Computed values

| Formula | Space group | Functional | Remark | Result |
|---|---|---|---|---|
| 2H-NbLiSe₂ | #194 | r2SCAN+rVV10 | - | magnetic moment per formula unit 0.00 μB |
| Cu₂Au₉Mn | #123 | PBEsol+SOC | another spin order may be lower | magnetic moment 4.39 μB/formula unit |
| NiVB₂O₆ | #2 | r2SCAN+U | - | net magnetic moment 0.00 μB per formula unit |
| Cu₃CoPd₄O₈ | #166 | PBEsol | another spin order may be lower | magnetic moment 0.98 μB per formula unit |
| ZnCoMn₂C | #123 | PBEsol+SOC | other calculations of this phase find no net moment | net magnetic moment 4.89 μB/formula unit |
| MgMnIrPt | F-43m | r2SCAN+rVV10 | not the ground state | net moment 4.41 μB/formula unit |
| TlMoBr₆ | #225 | WC | another spin order may be lower | net magnetic moment 1.00 μB per formula unit |
| GaNiY₂ | #38 | PBEsol | - | magnetic moment 0.00 μB/formula unit |
| Eu3GaO | P4/mbm | r2SCAN | - | net magnetic moment per f.u. 0.00 Bohr magnetons |
| NiCo₂Fe₂ | #160 | OFR2 | another spin order may be lower | total magnetic moment 9.21 μB per formula unit |
| Nb₄SiTe₄ | #55 | r2SCAN+rVV10 | - | magnetic moment per formula unit 0.00 μB |
| CoTa | #187 | PBEsol | doubtful; another spin order may be lower | total magnetic moment 0.85 μB/formula unit |
| AlScO₃ perovskite | - | r2SCAN0 | - | net magnetic moment 0.00 μB/formula unit |
| KBa4B3N6 | Im-3m | r2SCAN | - | magnetic moment 0.00 μB/formula unit |
| Na₄BeGaGe₄O₁₃H | #1 | r2SCAN | - | total magnetic moment 0.00 μB per formula unit |
| Cr₂O₅B | #15 | r2SCAN+U | the magnetic order is undecided | magnetic moment per formula unit 5.00 μB |
| Tl₅Si₂ | #74 | r2SCAN | - | total magnetic moment 0.00 μB per formula unit |
| inverse Heusler NiFe₂Si | - | r2SCAN | - | magnetic moment per formula unit 5.43 μB |
| Ag₃₂PtS₈O₃₂Te₇ | #146 | r2SCANh | - | magnetic moment 0.00 μB/formula unit |
| Mn₂Cu₃LiF₁₂ | #65 | PBE+U | another spin order may be lower | total spin moment per formula unit 5.99 μB |
| AgRb₂C₃ | #160 | r2SCAN | - | net moment per formula unit 0.00 μB |
| IrCu₂Na₂O₆ | #12 | r2SCAN | - | total magnetic moment 0.00 μB per formula unit |
| Hg₂PdTi | #123 | PBEsol | not the ground state | net magnetic moment 1.48 μB per formula unit |
| CoTiLa₂O₆ | #225 | TPSS | another spin order may be lower | magnetic moment per formula unit 3.02 μB |